{"compound": "AlBa₄Bi₈", "space_group": "Pmm2", "method": "r2SCAN+rVV10", "energy above the convex hull [meV/atom]": 61, "cohesive energy [eV atom⁻¹]": 3.23, "DOS(E_F) [per eV per atom]": 0.45, "γ_bare [mJ/(mol K²)]": 13.9, "ρ_calc [g/cc]": 8.09, "formation energy with SOC [eV atom⁻¹]": -0.705}